Simulation summary

## AgAuInPd (Pmmm, no. 47)
BLYP results
remark: doubtful: it relaxed to a cell whose proportions differ from the given one's by over 8%
volume of the unit cell: 78.85 Å³
number of atoms in the cell: 4

## K3Ca2PuO6 (C2/m)
r2SCAN+U results
unit cell volume: 383.8 Å³
number of atoms in the cell: 24
volume per atom: 15.99 Å³